First-principles data

[r²SCAN+U] BaNiCo3O8 (barium nickel cobalt oxide) in R-3m (remark: may be too low, without LO-TO splitting): highest lattice vibrational frequency = 665 cm⁻¹
[r²SCAN+rVV10] FeOCl-type zirconium nitride bromide: highest lattice vibrational frequency = 774 cm⁻¹, highest Γ-point LO phonon wavenumber = 708 cm⁻¹, first moment of the normalized phonon density of states = 287 cm⁻¹, Debye temperature Θ_D based on the mean phonon frequency ⟨ω⟩ = 551 K, width of the largest phonon bandgap = 29 cm⁻¹, zero-point energy correction = 53.4 meV atom⁻¹
[DFT-r2SCAN] Ag6 Ge1 Mn1 S8 in F-43m: highest lattice vibrational frequency = 392 cm⁻¹, first moment of the normalized phonon density of states = 170 cm⁻¹, Debye temperature Θ_D based on the mean phonon frequency ⟨ω⟩ = 327 K, width of the largest phonon bandgap = 81 cm⁻¹, zero-point energy correction = 31.7 meV atom⁻¹, c_V(298 K) = 0.359 kJ/(kg K)
[r²SCAN+rVV10] Se1 Si2 in Cmcm (remark: may be too low, without LO-TO splitting): highest lattice vibrational frequency = 530 cm⁻¹
[DFT-r2SCAN] half-Heusler ErAuPb (remark: may be too low, without LO-TO splitting): highest lattice vibrational frequency = 137 cm⁻¹
[DFT-r2SCAN] sodium hydrosulfide (NaSH) in P21/m: highest lattice vibrational frequency = 2641 cm⁻¹, first moment of the normalized phonon density of states = 477 cm⁻¹, Debye temperature Θ_D based on the mean phonon frequency ⟨ω⟩ = 915 K, width of the largest phonon bandgap = 2097 cm⁻¹, zero-point energy correction = 88.7 meV atom⁻¹, c_V(298 K) = 1.07 kJ/(kg K)
[r²SCAN+rVV10] Ag2HgSnTeS3 in Cm (remark: may be too low, without LO-TO splitting): highest lattice vibrational frequency = 343 cm⁻¹
[DFT-r2SCAN] CaPbO3 in Pnma (remark: has imaginary modes): highest lattice vibrational frequency = 623 cm⁻¹, highest Γ-point LO phonon wavenumber = 623 cm⁻¹
[DFT-r2SCAN] barium tetragermanate (BaGe4O9) in P321: highest lattice vibrational frequency = 921 cm⁻¹, first moment of the normalized phonon density of states = 405 cm⁻¹, Debye temperature Θ_D based on the mean phonon frequency ⟨ω⟩ = 778 K, width of the largest phonon bandgap = 72 cm⁻¹, zero-point energy correction = 75.4 meV atom⁻¹, c_V(298 K) = 0.437 kJ/(kg K)
[DFT-r2SCAN] RbEu(SO4)2 in C2/c: highest lattice vibrational frequency = 1211 cm⁻¹, highest Γ-point LO phonon wavenumber = 1211 cm⁻¹, first moment of the normalized phonon density of states = 463 cm⁻¹, Debye temperature Θ_D based on the mean phonon frequency ⟨ω⟩ = 889 K, width of the largest phonon bandgap = 328 cm⁻¹, zero-point energy correction = 86.2 meV atom⁻¹
[DFT-r2SCAN] Zr2Fe3Si (zirconium iron silicide) in P63/mmc: highest lattice vibrational frequency = 365 cm⁻¹, first moment of the normalized phonon density of states = 217 cm⁻¹, Debye temperature Θ_D based on the mean phonon frequency ⟨ω⟩ = 415 K, width of the largest phonon bandgap = 35 cm⁻¹, zero-point energy correction = 40.3 meV atom⁻¹, c_V(298 K) = 0.359 kJ/(kg K)
[r²SCAN+rVV10] Pb3O(BO3)F in Pbcm: highest lattice vibrational frequency = 1284 cm⁻¹, highest Γ-point LO phonon wavenumber = 1284 cm⁻¹, first moment of the normalized phonon density of states = 332 cm⁻¹, Debye temperature Θ_D based on the mean phonon frequency ⟨ω⟩ = 637 K, width of the largest phonon bandgap = 288 cm⁻¹, zero-point energy correction = 61.8 meV atom⁻¹
[DFT-r2SCAN] CsK2PdF5 (cesium potassium palladium fluoride) in P4/mbm: highest lattice vibrational frequency = 571 cm⁻¹, highest Γ-point LO phonon wavenumber = 570 cm⁻¹, first moment of the normalized phonon density of states = 195 cm⁻¹, Debye temperature Θ_D based on the mean phonon frequency ⟨ω⟩ = 374 K, width of the largest phonon bandgap = 216 cm⁻¹, zero-point energy correction = 36.3 meV atom⁻¹
[DFT-r2SCAN] Hf-Ag compound Hf2Ag in I4/mmm: highest lattice vibrational frequency = 166 cm⁻¹, first moment of the normalized phonon density of states = 112 cm⁻¹, Debye temperature Θ_D based on the mean phonon frequency ⟨ω⟩ = 214 K, width of the largest phonon bandgap = 0 cm⁻¹, zero-point energy correction = 20.8 meV atom⁻¹, c_V(298 K) = 0.157 kJ/(kg K)
[DFT-r2SCAN] Al5 C3 N1 in P63/mmc: highest lattice vibrational frequency = 893 cm⁻¹, highest Γ-point LO phonon wavenumber = 893 cm⁻¹, first moment of the normalized phonon density of states = 481 cm⁻¹, Debye temperature Θ_D based on the mean phonon frequency ⟨ω⟩ = 922 K, width of the largest phonon bandgap = 0 cm⁻¹, zero-point energy correction = 89.4 meV atom⁻¹
[r²SCAN+rVV10] MgCdZn2Te4 (magnesium cadmium zinc telluride) in I-42m: highest lattice vibrational frequency = 286 cm⁻¹, highest Γ-point LO phonon wavenumber = 286 cm⁻¹, first moment of the normalized phonon density of states = 129 cm⁻¹, Debye temperature Θ_D based on the mean phonon frequency ⟨ω⟩ = 248 K, width of the largest phonon bandgap = 62 cm⁻¹, zero-point energy correction = 24.0 meV atom⁻¹
[DFT-r2SCAN] chalcopyrite copper gallium sulfide in I-42d: highest lattice vibrational frequency = 390 cm⁻¹, highest Γ-point LO phonon wavenumber = 390 cm⁻¹, first moment of the normalized phonon density of states = 217 cm⁻¹, Debye temperature Θ_D based on the mean phonon frequency ⟨ω⟩ = 417 K, width of the largest phonon bandgap = 56 cm⁻¹, zero-point energy correction = 40.4 meV atom⁻¹; vs observed: Debye temperature = 356 K (single crystal)
[r²SCAN+U] Co1 O6 Pd1 Te1 in P-31c: highest lattice vibrational frequency = 691 cm⁻¹, first moment of the normalized phonon density of states = 399 cm⁻¹, Debye temperature Θ_D based on the mean phonon frequency ⟨ω⟩ = 766 K, width of the largest phonon bandgap = 121 cm⁻¹, zero-point energy correction = 74.2 meV atom⁻¹, c_V(298 K) = 0.417 kJ/(kg K)
[r²SCAN+rVV10] Ba5CaTe6 in C2/m: highest lattice vibrational frequency = 162 cm⁻¹, highest Γ-point LO phonon wavenumber = 162 cm⁻¹, first moment of the normalized phonon density of states = 87 cm⁻¹, Debye temperature Θ_D based on the mean phonon frequency ⟨ω⟩ = 167 K, width of the largest phonon bandgap = 0 cm⁻¹, zero-point energy correction = 16.2 meV atom⁻¹
[r²SCAN+rVV10] C4H4CdN10 in Pbcn: highest lattice vibrational frequency = 3597 cm⁻¹, highest Γ-point LO phonon wavenumber = 3596 cm⁻¹, first moment of the normalized phonon density of states = 943 cm⁻¹, Debye temperature Θ_D based on the mean phonon frequency ⟨ω⟩ = 1809 K, width of the largest phonon bandgap = 1559 cm⁻¹, zero-point energy correction = 175.4 meV atom⁻¹
[DFT-r2SCAN] As1 N1 Sr2 Zn1 in P21/m: highest lattice vibrational frequency = 643 cm⁻¹, highest Γ-point LO phonon wavenumber = 643 cm⁻¹, first moment of the normalized phonon density of states = 186 cm⁻¹, Debye temperature Θ_D based on the mean phonon frequency ⟨ω⟩ = 357 K, width of the largest phonon bandgap = 211 cm⁻¹, zero-point energy correction = 34.7 meV atom⁻¹
[DFT-r2SCAN] Ag2SO4 in I-42m: highest lattice vibrational frequency = 1125 cm⁻¹, highest Γ-point LO phonon wavenumber = 1125 cm⁻¹, first moment of the normalized phonon density of states = 389 cm⁻¹, Debye temperature Θ_D based on the mean phonon frequency ⟨ω⟩ = 746 K, width of the largest phonon bandgap = 323 cm⁻¹, zero-point energy correction = 72.3 meV atom⁻¹
[DFT-r2SCAN] LiZrNiGa in F-43m: highest lattice vibrational frequency = 450 cm⁻¹, highest Γ-point LO phonon wavenumber = 444 cm⁻¹, first moment of the normalized phonon density of states = 236 cm⁻¹, Debye temperature Θ_D based on the mean phonon frequency ⟨ω⟩ = 453 K, width of the largest phonon bandgap = 184 cm⁻¹, zero-point energy correction = 43.9 meV atom⁻¹
[r²SCAN+rVV10] Na6SnCl8 in Fm-3m: highest lattice vibrational frequency = 255 cm⁻¹, highest Γ-point LO phonon wavenumber = 255 cm⁻¹, first moment of the normalized phonon density of states = 140 cm⁻¹, Debye temperature Θ_D based on the mean phonon frequency ⟨ω⟩ = 269 K, width of the largest phonon bandgap = 0 cm⁻¹, zero-point energy correction = 26.1 meV atom⁻¹